PBE+D3(BJ) run on gallium antimonate (space group P3_121, trigonal) finished: cell volume V = 275.3 Å³, number of atoms in the cell = 18, volume per atom = 15.29 Å³
PET-OMAD-S (machine-learned potential) run on Mg2Sb (space group I4/mmm) finished: conventional cell volume (Z = 4) = 277.6 Å³
r2SCAN run on AlGa3P2Sb2 (space group C2, monoclinic) finished: volume of the unit cell (16 atoms) = 387.9 Å³
optB88-vdW run on ordered W0.5Mo0.5Se2 (space group Pmmn, orthorhombic) finished: volume of the unit cell = 257.4 Å³, number of atoms in the cell = 12
PBEsol run on Ti5Pt3 (space group Cmmm, orthorhombic) finished: unit-cell volume (16 atoms) = 246.6 Å³, volume per atom = 15.41 Å³
PET-OMAD-S (machine-learned potential) run on rock salt strontium selenide finished: volume of the conventional unit cell = 238.0 Å³, number of formula units Z = 4
PBEsol run on VWFe (space group P4/nmm) finished: unit cell volume = 79.20 Å³, number of atoms in the cell = 6
PBEsol run on NiRhAsBi (space group P3m1, trigonal) finished: volume of the unit cell = 70.50 Å³, number of atoms in the cell = 4
r2SCAN run on Ca2PtGa (space group P21/m) finished: cell volume V = 199.1 Å³, number of atoms in the cell = 8
PET-OMat-S (machine-learned potential) run on CoCuAl (space group I4mm, tetragonal) finished: unit-cell volume = 71.65 Å³, number of formula units Z = 2, volume per atom = 11.94 Å³
r²SCAN+rVV10 run on Ti2AsTe6 (space group C2/m, monoclinic) finished: conventional cell volume = 517.1 Å³, number of formula units Z = 2
MS-B86bl run on Ti3ZnC2 MAX phase finished: cell volume (Z = 2) = 151.7 Å³